PBEsol+DMFT gives MnAu2Ga in Fm-3m a maximum long-time d-shell magnetic moment in the paramagnetic phase of 3.800 μB and a maximum short-time (τ = 0) d-shell moment of 3.894 μB.
r2SCAN gives rock-salt LaBi a modulus of elasticity in shear of 30.2 GPa and a modulus of elasticity of 76 GPa.
r²SCAN with HSE06 band edges gives Vac_{Ba} in monoclinic BaPt2P3 (barium platinum phosphide) in P21/c, No. 14 (in the growth that favours it most) (remark: further charges may be stable) a ΔHf (EF = E_VBM + Eg/2) of 1.38 eV.
r²SCAN+rVV10 with HSE06 band edges predicts that Te_{i} in skippenite (Bi2TeSe2) in R-3m, No. 166 (remark: further charges may be stable) has an E_ZPL (hole capture, initial charge +3) of 0.75 eV, a Franck–Condon shift for hole capture at charge +3 of 0.46 eV, a mean phonon energy Eph for capture of a hole by the +3 charge state of 10 meV, a lower bound on the electron–phonon coupling strength (Huang–Rhys S) for hole capture at defect charge +3 of 47.4 and a classical barrier for nonradiative hole capture in charge state +3 of 0.05 eV.
r2SCAN predicts that a (100)-oriented monoclinic Zn2Ge2AsP3 surface in C2, No. 5 (outermost layer a half layer of P, subsurface ZnGe, from the bulk band edges) has a VBM depth below vacuum of 5.46 eV.
r2SCAN gives NdNi2Bi2 in P4/nmm a spectral extent of optical hyperbolicity of 0.00 eV and an average interband ε₂ between 800 and 2500 nm of 35.
SevenNet-l3i5 (machine-learned potential) predicts that orthorhombic Ti2CoPd3Ge3 (titanium cobalt palladium germanide) in Amm2, No. 38 has a G_VRH of 40.67 GPa, an isotropic Young's modulus in the Voigt–Reuss–Hill (VRH) scheme of 112.4 GPa, a ν_VRH of 0.382, a polycrystalline P-wave velocity of 5.052 km s⁻¹, a S-wave velocity of the polycrystalline material of 2.211 km s⁻¹ and a θD^el of 299.1 K.
r²SCAN shifted to the HSE06 gap predicts that orthorhombic Na2RhF5 (sodium rhodium fluoride) in Cmcm, No. 63 has a direct absorption onset at α = 1 μm⁻¹ of 3.27 eV, a calculated onset–gap separation (E_onset − E_gap) of 0.35 eV, a direct absorption onset at α = 10 μm⁻¹ of 3.30 eV, a direct-transition absorption coefficient α(589 nm) of 0.00 per μm and a theoretical maximum power conversion efficiency of a 0.5 μm thick solar cell from direct absorption of 2.5 %.
r²SCAN+rVV10 gives La6NSe3S2 in C2/m a visible light transmission (VLT) through a 10 nm film of 81 %, a spectral extent of optical hyperbolicity of 0.00 eV and an average interband ε₂ between 800 and 2500 nm of 29.
HSE06 predicts that a (010)-oriented surface of monoclinic Li2NbO3 (lithium niobium oxide) in C2/m, No. 12 (13.2 Å film) has an E_surf of 1.68 J/m².
SevenNet-0 (machine-learned potential) predicts that Ba3SrGe2O6 in P-3m1 has an E_f of -2.37 eV/atom.
r2SCAN gives tetragonal YbNi2Si2 (ytterbium nickel silicide) in I4/mmm, No. 139 a Bader partial charge averaged over Yb sites of 1.50 e, a Bader partial charge averaged over Ni sites of -0.59 e and a Bader partial charge averaged over Si sites of -0.16 e.
r²SCAN with hybrid band edges gives the a-Ge0.6Hf0.4O2/GaN interface (remark: a learned potential made the glass; this method failed a lab check: barrier for electrons) a ΔEc (insulator relative to the semiconductor) of 1.222 eV.
r2SCAN gives monoclinic Ag5Al2 intermetallic in C2/c, No. 15 an ε1 at 633 nm of -11 and a dielectric loss factor ε″ at 633 nm wavelength of 11.
r2SCAN gives YPd7Bi2 in I4/mmm a calculated electronic band gap Eg with SOC included of 0.00 eV.
r²SCAN with HSE06 band edges gives Sn_{Mg} in tetragonal MgBeSn2P4 (magnesium beryllium tin phosphide) in I-4, No. 82 (in the growth that favours it most) (remark: further charges may be stable) a ΔHf (EF = E_VBM + Eg/2) of 0.59 eV.
r2SCAN predicts that Y9AlGe3S21 in R3 has a net spin moment of 0.00 μB/atom.
r2SCAN predicts that Cd2Mg2STe3 in Pmm2 has a lowest zone-centre optic mode frequency (negative when imaginary) of 34.84 cm-1, a Tr(κL)/3 at 300 K of 4.704 W/(m K) and an average κL at 300 K (isotopically pure) of 4.806 W/(m K).
r²SCAN shifted to the HSE06 gap gives Ba3CuSb2O9 in C2/m a calculated onset–gap separation (E_onset − E_gap) of 0.26 eV, a direct absorption onset at α = 10 μm⁻¹ of 3.02 eV, a direct-transition absorption coefficient α(589 nm) of 1.3 per μm and a theoretical maximum power conversion efficiency of a 0.5 μm thick solar cell from direct absorption of 17.2 %.
r²SCAN with HSE06 band edges predicts that H_{i} in cubic MgTiIrAl intermetallic in F-43m, No. 216 (in the growth that favours it most) has a formation energy E_f of the defect with charge +1 for a Fermi level at the top of the valence band of 0.84 eV and a formation energy E_f of the defect with charge 0 for a Fermi level at the top of the valence band of 2.33 eV.
r²SCAN shifted to the HSE06 gap gives Rb3TcO3 in Cmcm an index of refraction for a-polarized light (589 nm) of 1.87, a refractive index at 589 nm for light polarized along b of 1.85 and a real part of the refractive index for E ∥ c at 589 nm of 1.97.
r²SCAN+rVV10 gives amorphous indium-silicon-tellurium (12 at.% In, 20 at.% Si and 68 at.% Te) (remark: a learned potential made the glass) an average Born dynamical charge of indium of 2.70 e, an average Born dynamical charge of silicon of 1.89 e and an average Born dynamical charge of tellurium of -1.03 e.
r2SCAN gives orthorhombic V3C2N in Immm, No. 71 a lowest zone-centre optic mode frequency (negative when imaginary) of -66.11 cm-1.
r²SCAN+SOC predicts that p-type carriers in rhombohedral KPrS2 (potassium praseodymium sulfide) in R-3m, No. 166 has a highest power factor normalised by the relaxation time at 300 K of 6.8 ×10¹⁰ W/(m K² s), a highest power factor normalised by the relaxation time at 600 K of 27 ×10¹⁰ W/(m K² s) and a highest power factor normalised by the relaxation time at 900 K of 46 ×10¹⁰ W/(m K² s).